Formula  Space group  Theory  Result
SrAu2Al2  P4/nmm, no. 129  PBEsol + spin-orbit coupling  superconducting gap 0.096 meV; London penetration depth 54 nm; coherence length 860 nm; Sommerfeld coefficient with phonon enhancement 8.2 mJ/(K² mol of formula units); states of both spins at Fermi level 0.46 per eV per atom; plasma energy 4.5 eV
HfTi3N4  Pm-3m, no. 221  PBEsol + spin-orbit coupling  superconducting gap 1.6 meV; gap spread 37 %; London penetration depth 34 nm; coherence length 54 nm; Sommerfeld coefficient with phonon enhancement 13 mJ/(K² mol of formula units); states of both spins at Fermi level 0.41 per eV per atom
CsCl-type RhBe  -  DFT (r2SCAN)  superconducting gap 0.026 meV; London penetration depth 26 nm; coherence length 4200 nm; Sommerfeld coefficient with phonon enhancement 4.0 mJ/(K² mol of formula units); states of both spins at Fermi level 0.63 per eV per atom; plasma energy 8.8 eV
YZr4N4  I4/m  DFT (r2SCAN)  superconducting gap 0.61 meV; gap spread 96 %; London penetration depth 60 nm; coherence length 120 nm; Sommerfeld coefficient with phonon enhancement 11 mJ/(K² mol of formula units); states of both spins at Fermi level 0.32 per eV per atom
BaIr2P2  I4/mmm, no. 139  DFT (r2SCAN)  superconducting gap 0.34 meV; gap spread 46 %; London penetration depth 57 nm; coherence length 210 nm; Sommerfeld coefficient with phonon enhancement 9.3 mJ/(K² mol of formula units); states of both spins at Fermi level 0.49 per eV per atom
Nb5B6  Cmmm, no. 65  DFT (r2SCAN)  superconducting gap 0.016 meV; London penetration depth 45 nm; coherence length 6100 nm; Sommerfeld coefficient with phonon enhancement 9.3 mJ/(K² mol of formula units); states of both spins at Fermi level 0.27 per eV per atom; plasma energy 5.0 eV
Nb3Ni2Si  Fd-3m  DFT (r2SCAN)  superconducting gap 0.57 meV; gap spread 37 %; London penetration depth 160 nm; coherence length 30 nm; Sommerfeld coefficient with phonon enhancement 19 mJ/(K² mol of formula units); states of both spins at Fermi level 0.78 per eV per atom
C40 tantalum digermanide  -  DFT (r2SCAN)  superconducting gap 0.46 meV; gap spread 26 %; London penetration depth 65 nm; coherence length 130 nm; Sommerfeld coefficient with phonon enhancement 4.7 mJ/(K² mol of formula units); states of both spins at Fermi level 0.42 per eV per atom
La2Mg4RuAg  Amm2, no. 38  DFT (r2SCAN)  superconducting gap 0.094 meV; London penetration depth 77 nm; coherence length 520 nm; Sommerfeld coefficient with phonon enhancement 21 mJ/(K² mol of formula units); states of both spins at Fermi level 0.75 per eV per atom; plasma energy 3.1 eV
Y3PdAl3Si2  P-62m, no. 189  DFT (r2SCAN)  superconducting gap 0.14 meV; gap spread 93 %; London penetration depth 76 nm; coherence length 450 nm; Sommerfeld coefficient with phonon enhancement 11 mJ/(K² mol of formula units); states of both spins at Fermi level 0.36 per eV per atom
LaPd2In  P6_3/mmc, no. 194  DFT (r2SCAN)  superconducting gap 0.021 meV; London penetration depth 49 nm; coherence length 4500 nm; Sommerfeld coefficient with phonon enhancement 6.5 mJ/(K² mol of formula units); states of both spins at Fermi level 0.50 per eV per atom; plasma energy 4.8 eV